monoclinic NbBr4 in C2/m
functional: r²SCAN+rVV10
C46: 1.2 GPa

orthorhombic ZnCaSrSi3 in Fmmm
functional: r2SCAN meta-GGA
C44: 37.2 GPa
C55: 54.7 GPa
C66: 42.8 GPa

tetragonal Ru2YSi2 in I4/mmm
functional: r2SCAN meta-GGA
C11: 291 GPa
C12: 123 GPa
C13: 97.9 GPa
C33: 235 GPa
C44: 77.9 GPa
C66: 127 GPa

orthorhombic Fe2GdBaO5 in Pmma
functional: r²SCAN+U
C44: 46.1 GPa
C55: 44.3 GPa
C66: 112 GPa

monoclinic Fe2Nd2Si2C in C2/m
functional: r2SCAN meta-GGA
C44: 81.5 GPa
C55: 47.3 GPa
C66: 68.5 GPa
C15: 2.6 GPa
C25: 0.3 GPa
C35: -36.1 GPa

CdSbP in C2
functional: r²SCAN+rVV10
C46: 2.4 GPa

monoclinic RhInCa2O6 in P21/c
functional: r2SCAN meta-GGA
C44: 76.9 GPa
C55: 59.2 GPa
C66: 76.0 GPa
C15: -6.1 GPa
C25: 5.4 GPa
C35: -3.4 GPa

orthorhombic RhCo5W2 in Amm2
functional: r2SCAN meta-GGA
C44: 140 GPa
C55: 111 GPa
C66: 114 GPa

triclinic Er2CuS2O14Te2 in P-1
functional: r2SCAN meta-GGA
C44: 38.3 GPa
C55: 52.6 GPa
C66: 33.3 GPa
C14: 7.0 GPa
C15: 1.8 GPa
C16: 11.2 GPa

orthorhombic RhSr2Si3 in Fmmm
functional: r2SCAN meta-GGA
C11: 150 GPa
C12: 25.9 GPa
C13: 66.5 GPa
C22: 102 GPa
C23: 24.9 GPa
C33: 155 GPa

Ni3Pt2 in R-3m
functional: r2SCAN meta-GGA
C11: 396 GPa
C12: 161 GPa
C13: 131 GPa
C33: 372 GPa
C44: 91.2 GPa
C14: -29.3 GPa

Y4NiAl12 in Im-3m
functional: r2SCAN meta-GGA
C11: 180 GPa
C12: 41.1 GPa
C44: 73.1 GPa

Sn2O3 in C2/m
functional: r²SCAN+rVV10
C11: 42.7 GPa
C12: 26.3 GPa
C13: 21.8 GPa
C22: 223 GPa
C23: 20.5 GPa
C33: 61.5 GPa

BaAlIrO6 in P312
functional: r2SCAN meta-GGA
remark: elastically unstable
C11: 180 GPa
C12: 111 GPa
C13: 55.4 GPa
C33: 116 GPa
C44: 24.0 GPa
C15: -30.6 GPa

La8ZnIn2 in C2/m
functional: r2SCAN meta-GGA
C46: -1.7 GPa

Cd2UO5 in C2/c
functional: r2SCAN meta-GGA
C44: 24.6 GPa
C55: 34.4 GPa
C66: 26.0 GPa
C15: 11.6 GPa
C25: 2.9 GPa
C35: -15.3 GPa

TaW5 in C2/m
functional: r2SCAN meta-GGA
C46: 1.2 GPa

monoclinic CrLaSbO6 in Cc
functional: r²SCAN+U and HSE06
C44: 56.5 GPa
C55: 52.4 GPa
C66: 71.0 GPa
C15: -26.0 GPa
C25: 27.5 GPa
C35: 2.8 GPa

monoclinic InFe2MnC in C2/m
functional: r2SCAN meta-GGA
C11: 245 GPa
C12: 96.2 GPa
C13: 63.7 GPa
C22: 296 GPa
C23: 64.1 GPa
C33: 261 GPa

CaTeO4 in I41/a
functional: r2SCAN meta-GGA
C11: 164 GPa
C12: 73.0 GPa
C13: 45.4 GPa
C33: 133 GPa
C44: 33.5 GPa
C66: 50.7 GPa

orthorhombic Cr2YCaO8 in F222
functional: r²SCAN+U
C11: 249 GPa
C12: 70.1 GPa
C13: 68.9 GPa
C22: 135 GPa
C23: 110 GPa
C33: 135 GPa

Sc4Ru2CuAl in R-3m
functional: r2SCAN meta-GGA
C11: 187 GPa
C12: 93.0 GPa
C13: 82.3 GPa
C33: 199 GPa
C44: 40.1 GPa
C14: -12.6 GPa

monoclinic Cu2Sb2S5 in C2/m
functional: r²SCAN+rVV10
C44: 28.7 GPa
C55: 10.3 GPa
C66: 7.0 GPa
C15: 0.6 GPa
C25: -2.7 GPa
C35: -9.1 GPa

Sr7Zr(BO3)6 in R-3
functional: r2SCAN meta-GGA
C15: 3.3 GPa